Compound	Symmetry	Case	Theory	Remark	Maximum zone-center phonon frequency (no LO-TO splitting) [cm-1]
Mg3Zn2O5	I4/mmm	+1.8% shear strain between [001] and [100]	DFT (PBEsol)	without LO-TO splitting	608
Ti$_{2}$FeIr$_{2}$PdAl$_{2}$	P$\bar{4}$m2	-2% (001) biaxial strain	DFT (PBEsol)	without LO-TO splitting	366
α-Bi2SeO5	Aem2	+4.5% biaxial strain in the (001) plane	rVV10	without LO-TO splitting	740
Y$_{2}$Zn$_{6}$Ga	P$\bar{3}$m1	-	DFT (PBEsol)	without LO-TO splitting	211
Na$_{2}$FeO$_{4}$	Cmcm	-	PBEsol+U	without LO-TO splitting	897
ScOI	C2/m	-	r²SCAN+rVV10	without LO-TO splitting	570
InGa5Bi6	P3m1	at 8 GPa	r2SCAN meta-GGA	without LO-TO splitting	219
TiNiGe	Pnma	-	r2SCAN meta-GGA	without LO-TO splitting	313
UGa2	P6/mmm	-	DFT (PBEsol)	doubtful: the cell's symmetry or starting geometry may have kept it from a lower structure; without LO-TO splitting	179
TlScGeBr6	P312	on the lattice of ScTlGeCl6	DFT (PBEsol)	without LO-TO splitting	269
PbO	P6$_{3}$/mmc	lattice fixed to that of BaO	r2SCAN meta-GGA	without LO-TO splitting	317
K2O	R-3m	-	rev-vdW-DF2	without LO-TO splitting	293
ZnCN2	R-3m	-	DFT-LDA	without LO-TO splitting	2100
vanadomalayaite (CaVSiO$_{5}$)	-	-	r²SCAN+U	has imaginary modes; without LO-TO splitting	981
CsNO$_{2}$	Amm2	-	vdW-DF3-opt2	without LO-TO splitting	1279
VHg$_{5}$Ag$_{2}$	I4/mmm	-	PET-OMat-S (machine-learned potential)	without LO-TO splitting	113